Simulation summary

| Compound | Symmetry | Method | Result |
|---|---|---|---|
| Ba2AuIn4Ga3 | P-4m2 | r2SCAN meta-GGA | interband ε2 (3 eV) 15; interband ε2 (5 eV) 5.0 |
| DyCr2Si2 | I4/mmm | r2SCAN meta-GGA | interband ε2 (0.5 eV) 8.3; interband ε2 (0.75 eV) 27; interband ε2 (1 eV) 24; interband ε2 (1.25 eV) 18; interband ε2 (1.5 eV) 12; interband ε2 (2 eV) 29 |
| LaAu2Ge | P63/mmc | r2SCAN meta-GGA | interband ε2 (3 eV) 12; interband ε2 (5 eV) 6.2 |
| La2Cu2Si | Cmmm | r2SCAN meta-GGA | interband ε2 (3 eV) 11; interband ε2 (5 eV) 7.3 |
| CaMg9Au3 | C2/m | r2SCAN meta-GGA | interband ε2 (0.5 eV) 140; interband ε2 (0.75 eV) 74; interband ε2 (1 eV) 37; interband ε2 (1.25 eV) 26; interband ε2 (1.5 eV) 18; interband ε2 (2 eV) 12 |
| Eu2PtSi3 | P6/mmm | r2SCAN meta-GGA | interband ε2 (3 eV) 12; interband ε2 (5 eV) 6.6 |
| BaCu6As4 | I4/mmm | r2SCAN meta-GGA | interband ε2 (3 eV) 4.7; interband ε2 (5 eV) 8.1 |
| Sr2ScPd4Ge3 | P-4m2 | r2SCAN meta-GGA | interband ε2 (0.5 eV) 66; interband ε2 (0.75 eV) 46; interband ε2 (1 eV) 30; interband ε2 (1.25 eV) 22; interband ε2 (1.5 eV) 18; interband ε2 (2 eV) 10 |
| Ta2MnFe3 | R-3m | r2SCAN meta-GGA | interband ε2 (0.5 eV) 41; interband ε2 (0.75 eV) 37; interband ε2 (1 eV) 44; interband ε2 (1.25 eV) 40; interband ε2 (1.5 eV) 38; interband ε2 (2 eV) 34 |
| YRhPdGe2 | P4/nmm | r2SCAN meta-GGA | interband ε2 (0.5 eV) 38; interband ε2 (0.75 eV) 42; interband ε2 (1 eV) 35; interband ε2 (1.25 eV) 27; interband ε2 (1.5 eV) 24; interband ε2 (2 eV) 14 |
| PdCuSn | I4mm | r2SCAN meta-GGA | interband ε2 (3 eV) 9.3; interband ε2 (5 eV) 8.2 |
| La10Sn3P3 | P-62m | r2SCAN meta-GGA | interband ε2 (0.5 eV) 47; interband ε2 (0.75 eV) 25; interband ε2 (1 eV) 18; interband ε2 (1.25 eV) 21; interband ε2 (1.5 eV) 21; interband ε2 (2 eV) 14 |
| Sr3Mg2Au4Ga2 | P-3m1 | r2SCAN meta-GGA | interband ε2 (0.5 eV) 47; interband ε2 (0.75 eV) 32; interband ε2 (1 eV) 26; interband ε2 (1.25 eV) 22; interband ε2 (1.5 eV) 21; interband ε2 (2 eV) 15 |
| Ba3Pt4Ge4 | Immm | r2SCAN meta-GGA | interband ε2 (0.5 eV) 58; interband ε2 (0.75 eV) 27; interband ε2 (1 eV) 26; interband ε2 (1.25 eV) 27; interband ε2 (1.5 eV) 23; interband ε2 (2 eV) 11 |
| LaRhPdSb2 | P4/nmm | r2SCAN meta-GGA | interband ε2 (0.5 eV) 44; interband ε2 (0.75 eV) 26; interband ε2 (1 eV) 24; interband ε2 (1.25 eV) 17; interband ε2 (1.5 eV) 14; interband ε2 (2 eV) 9.9 |
| Y5Sb4Te | I4/mmm | r2SCAN+rVV10 | interband ε2 (3 eV) 10; interband ε2 (5 eV) 9.8 |
| Mn3Ge | Pmmn | r2SCAN meta-GGA | interband ε2 (3 eV) 16; interband ε2 (5 eV) 11 |
| BaScBi2 | C2/m | r2SCAN+rVV10 | interband ε2 (3 eV) 9.5; interband ε2 (5 eV) 8.6 |
| Hf2TiNiIr2Al3 | Amm2 | r2SCAN meta-GGA | interband ε2 (3 eV) 17; interband ε2 (5 eV) 10 |
| MnFe7 | Im-3m | r2SCAN meta-GGA | interband ε2 (3 eV) 15; interband ε2 (5 eV) 6.2 |
| Ca2LaNi4Ga2 | C2/m | r2SCAN meta-GGA | interband ε2 (0.5 eV) 75; interband ε2 (0.75 eV) 40; interband ε2 (1 eV) 28; interband ε2 (1.25 eV) 20; interband ε2 (1.5 eV) 18; interband ε2 (2 eV) 15 |
| Ti6FeGa2 | P-62m | r2SCAN meta-GGA | interband ε2 (3 eV) 20; interband ε2 (5 eV) 8.0 |
| YCoSn2 | Immm | r2SCAN meta-GGA | interband ε2 (3 eV) 17; interband ε2 (5 eV) 11 |
| Ti4Ru5Zn | P4/mmm | r2SCAN meta-GGA | interband ε2 (3 eV) 30; interband ε2 (5 eV) 13 |
| Mg4TaPt5 | P4/mmm | r2SCAN meta-GGA | interband ε2 (0.5 eV) 63; interband ε2 (0.75 eV) 52; interband ε2 (1 eV) 45; interband ε2 (1.25 eV) 35; interband ε2 (1.5 eV) 27; interband ε2 (2 eV) 16 |
| ZrCo2Al5 | I4/mmm | r2SCAN meta-GGA | interband ε2 (3 eV) 14; interband ε2 (5 eV) 12 |
| MgIn4SnS8 | R3m | r2SCAN meta-GGA | interband ε2 (0.5 eV) 0.82; interband ε2 (0.75 eV) 0.59; interband ε2 (1 eV) 0.68; interband ε2 (1.25 eV) 1.3; interband ε2 (1.5 eV) 1.4; interband ε2 (2 eV) 0.91 |
| PtBe | Pm-3m | r2SCAN meta-GGA | interband ε2 (0.5 eV) 20; interband ε2 (0.75 eV) 27; interband ε2 (1 eV) 21; interband ε2 (1.25 eV) 18; interband ε2 (1.5 eV) 16; interband ε2 (2 eV) 15 |
| MnPd6Cu | Fm-3m | r2SCAN meta-GGA | interband ε2 (3 eV) 11; interband ε2 (5 eV) 5.7 |
| bcc Au | - | r2SCAN meta-GGA | interband ε2 (3 eV) 5.4; interband ε2 (5 eV) 4.3 |
| CoIrSn4 | P4/mmm | r2SCAN meta-GGA | interband ε2 (0.5 eV) 67; interband ε2 (0.75 eV) 32; interband ε2 (1 eV) 22; interband ε2 (1.25 eV) 17; interband ε2 (1.5 eV) 17; interband ε2 (2 eV) 18 |
| Ca2Zn3Ga4Sn | P-4m2 | r2SCAN meta-GGA | interband ε2 (3 eV) 22; interband ε2 (5 eV) 5.7 |